DFT results

Q: What does r²SCAN+rVV10 give for monoclinic Cs₂TlAsCl₆ in P2₁/c?
A: The field gradient Vzz (As) is 0.032 ×10²¹ V/m², the field gradient's asymmetry (As) is 0.62, the quadrupole coupling size (As) is 0.244 MHz and the highest NQR line (As) is 0.129 MHz.

Q: What does r2SCAN meta-GGA give for rhombohedral AgNiTe₂ in R3̄m?
A: The states at the Fermi level is 0.51 per eV per atom.

Task: estimate the DFT (PBEsol) result for the neutral carbon interstitial (Cᵢ) in trigonal MnHfAs₂ in P3̄m1 (32-atom supercell) (remark: doubtful).
Answer: net spin moment of the cell 23.86 μB

Task: estimate the r2SCAN meta-GGA result for rhombohedral Zr₂ZnN in R3̄m.
Answer: elastic constant C13 84.07 GPa, elastic constant C33 199.8 GPa, elastic constant C44 74.21 GPa, Poisson's ratio (Hill average) 0.269, longitudinal speed of sound in a polycrystal 5.877 km/s and transverse speed of sound in a polycrystal 3.303 km/s

Task: estimate the r2SCAN meta-GGA result for rhombohedral Pd₄GaAl₃ in R3.
Answer: elastic constant (C11) 252 GPa, elastic constant (C12) 117 GPa, elastic constant (C13) 118 GPa, elastic constant (C33) 258 GPa, elastic constant (C44) 70.0 GPa and elastic constant (C14) 5.4 GPa

Q: What does r2SCAN meta-GGA give for tetragonal TaMoB(101) in P4/mbm?
A: The surface energy is 3.31 J/m2.

Task: estimate the r²SCAN+rVV10 shifted to the HSE06 gap result for monoclinic Tl₂SeS₄ in C2/m.
Answer: calculated onset above band gap 0.51 eV, onset of direct absorption at 10 per μm 1.93 eV, direct absorption at 589 nm 27 per μm and efficiency of an ideal solar cell 0.5 μm thick by direct absorption 18.0 %

Task: estimate the r²SCAN+rVV10 result for monoclinic (C₄N₄S₄Cl₂)(PF₆) in C2/c.
Answer: field gradient Vzz (P) 0.76 ×10²¹ V/m², field gradient's asymmetry (P) 0.01, field gradient Vzz (Cl) 37.7 ×10²¹ V/m², field gradient's asymmetry (Cl) 0.18, quadrupole coupling size (Cl) 74.4 MHz and highest NQR line (Cl) 37.4 MHz